Formula; Symmetry; Functional; Result
Ir2CoGa; P4/mmm; r2SCAN meta-GGA; states at Fermi level with spin-orbit coupling 0.67 per eV per atom
Zr2TaAlB8; P6/mmm; r2SCAN meta-GGA; "states at Fermi level with spin-orbit coupling 0.18 per eV per atom; cohesive energy with spin-orbit coupling 6.68 eV/atom"
Pt2TiGa; I4/mmm; r2SCAN meta-GGA; states at Fermi level with spin-orbit coupling 0.40 per eV per atom
ScHf2B6; P6/mmm; r2SCAN meta-GGA; "states at Fermi level with spin-orbit coupling 0.16 per eV per atom; cohesive energy with spin-orbit coupling 6.95 eV/atom"
Th4Sb2AsP; P2/m; r2SCAN+rVV10; states at Fermi level with spin-orbit coupling 0.40 per eV per atom
ScNiRhSn; F-43m; r2SCAN meta-GGA; states at Fermi level with spin-orbit coupling 0.50 per eV per atom
BaRh2SnAs; I4mm; r2SCAN meta-GGA; states at Fermi level with spin-orbit coupling 0.44 per eV per atom
CoSn4; Fdd2; r2SCAN meta-GGA; states at Fermi level with spin-orbit coupling 0.49 per eV per atom
CuMg3Sn2S8; Imm2; r2SCAN meta-GGA; states at Fermi level with spin-orbit coupling 0.36 per eV per atom
MgAu2; I4/mmm; r2SCAN meta-GGA; states at Fermi level with spin-orbit coupling 0.30 per eV per atom
Sc4CoAu3; P4/mmm; r2SCAN meta-GGA; states at Fermi level with spin-orbit coupling 0.51 per eV per atom
Y5CTe4; I4; r2SCAN+rVV10; states at Fermi level with spin-orbit coupling 0.61 per eV per atom